NiAu (P6̄m2) | GGA-PBE | cell volume V (Z = 1) 29.77 Å³
Ta6InBi (Pm-3) | GGA-PBEsol | unit cell volume (Z = 1) 148.4 Å³
NpAsS (P4/nmm) | PET-OMat-S (machine-learned potential) | cell volume 120.8 Å³ | number of atoms in the cell 6
Cd₃HgSeTe₃ (R3m) | Stillinger-Weber (force field) | unit-cell volume (hexagonal axes) 775.4 Å³ | number of atoms in the cell 24
LaSH (P-6m2) | r2SCAN meta-GGA | cell volume V (3 atoms) 55.03 Å³
Ni₂In (Cmcm) | PET-MAD-S 1.6 (machine-learned potential) | unit cell volume (12 atoms) 162.6 Å³
SrCd₂O₃ (Immm) | r2SCAN meta-GGA | volume of the conventional unit cell 181.1 Å³ | number of formula units Z 2 | volume per atom 15.09 Å³
HfZrCoSi₂ (C2/m) | r2SCAN meta-GGA | unit cell volume (20 atoms) 312.1 Å³ | volume per atom 15.60 Å³
FeAlF₆ (Imma) | r²SCAN+U | volume of the conventional unit cell 499.2 Å³ | number of formula units Z 4
rock salt rubidium bromide | GGA-PBEsol | volume of the unit cell 320.4 Å³ | number of atoms in the cell 8
Lu₂TiO₅ (Cmcm) | r2SCAN meta-GGA | cell volume V 443.5 Å³ | number of formula units Z 4
half-Heusler HfPtSn | GGA-PBE | unit cell volume 260.5 Å³ | number of atoms in the cell 12
Al₄P₃Sb (R3m) | PET-MAD-S 1.6 (machine-learned potential) | unit cell volume (hexagonal axes, 24 atoms) 540.8 Å³
CsCuAs (C2/m) | GGA-PBEsol | volume of the unit cell 359.6 Å³ | number of atoms in the cell 12
Ca₆VMo₅O₂₄ (P1̄) | r²SCAN+U | unit cell volume 930.2 Å³ | number of atoms in the cell 72 | volume per atom 12.92 Å³
MgCd2ZnTe4 (R3m) | GAM | volume of the unit cell (hexagonal axes) 865.3 Å³ | number of formula units Z 3
CoNi₂ (Immm) | MACE-MPA-0 (machine-learned potential) | conventional cell volume (Z = 2) 65.73 Å³
NaCrF₆ (Fm3̄m) | SevenNet-l3i5 (machine-learned potential) | unit cell volume 567.9 Å³ | number of atoms in the cell 32
scheelite-type calcium molybdate (I4₁/a) | HSE06 hybrid DFT | volume of the unit cell (Z = 4) 315.6 Å³
La₂UO₆ (C2/m) | r2SCAN meta-GGA | unit cell volume (18 atoms) 256.5 Å³ | volume per atom 14.25 Å³
YOBr (P4/nmm) | GGA-PBE | unit-cell volume 137.4 Å³ | number of atoms in the cell 6
Sc2Mn2Ga2C (C2/m) | GGA-PBEsol | unit cell volume 197.5 Å³ | number of atoms in the cell 14
TeP₂O₆ClF (P3) | r²SCAN+rVV10 | unit cell volume 173.5 Å³ | number of formula units Z 1
ScMnCu₂ (P4/mmm) | MACE-MPA-0 (machine-learned potential) (remark: doubtful: it relaxed to a cell whose proportions differ from the given one's by over 8%) | unit cell volume (4 atoms) 59.29 Å³
Mo₂GaC (C2/m) | r2SCAN meta-GGA | cell volume (Z = 2) 107.8 Å³ | volume per atom 13.47 Å³
Sc₄Ga₆Al₇ (Im3̄m) | r2SCAN meta-GGA | volume of the conventional unit cell 589.9 Å³ | number of formula units Z 2
In₂Ga₃AuSb₆ (P3m1) | DFT-LDA | unit-cell volume 356.5 Å³ | number of atoms in the cell 12 | volume per atom 29.70 Å³
Mo₄ZnInC₂ (P6̄m2) | r²SCAN+rVV10 | unit cell volume 110.1 Å³ | number of formula units Z 1
β-lanthanum | GGA-PBEsol | unit cell volume 136.5 Å³ | number of atoms in the cell 4
Ti2PtNiSi2 (P21/m) | SevenNet-l3i5 (machine-learned potential) | unit cell volume (12 atoms) 169.3 Å³
Zn₃In₂Se₆ (R3) | WC | cell volume (hexagonal axes, Z = 3) 839.9 Å³
In(SeH)Se (Cc) | r²SCAN+rVV10 | unit cell volume (Z = 4) 389.4 Å³